Computed values

Q: What does DFT-r2SCAN give for Mo<sub>4</sub>W<sub>3</sub> (space group No. 42) (at 6 GPa)?
A: The longest distance from Mo to its first shell of neighbours is 2.725 Å and the change in volume is -1.942 %.